Simulation summary

## paraelectric SbSI (Pnma)
r2SCAN + SOC results
undoped conductivity over relaxation time (a, 900 K): 0.00012 ×10¹⁸ per Ω m s
undoped conductivity over relaxation time (b, 900 K): 0.0010 ×10¹⁸ per Ω m s
undoped conductivity over relaxation time (c, 900 K): 0.00045 ×10¹⁸ per Ω m s

## triclinic NbS2Br2 (P-1)
r2SCAN + SOC results
undoped conductivity over relaxation time (best conducting, 900 K): 0.00049 ×10¹⁸ per Ω m s
undoped conductivity over relaxation time (second, 900 K): 0.00026 ×10¹⁸ per Ω m s
undoped conductivity over relaxation time (third, 900 K): 0.00018 ×10¹⁸ per Ω m s

## tetragonal Li3CuO3 (P4_2/mnm)
r2SCAN + SOC results
remark: The undoped crystal's own electrons and holes change the coefficient by 10 μV/K or more up to 10¹⁸ per cm³ at 900 K, and the second set's often at heavier doping and lower temperature too. Those values hang on the gap, and on giving electrons and holes the same relaxation time. r2SCAN usually makes a gap too narrow; The holes are so heavy that they may hop rather than move in bands, which the calculation assumes
undoped conductivity over relaxation time (a, 900 K): 0.0013 ×10¹⁸ per Ω m s
undoped conductivity over relaxation time (c, 900 K): 0.00027 ×10¹⁸ per Ω m s

## orthorhombic LaInS3 (Pnma)
HSE06 + SOC results
undoped conductivity over relaxation time (900 K): 0.00018 ×10¹⁸ per Ω m s